{"compound": "monoclinic FeTiO3 (iron titanium trioxide)", "space_group": "Cc", "method": "r²SCAN+U", "maximum altermagnetic spin splitting [eV]": 0.07, "average altermagnetic spin splitting [eV]": 0.019, "stabilization energy of the best altermagnetic state over the best non-altermagnetic state [meV per magnetic atom]": 1.6}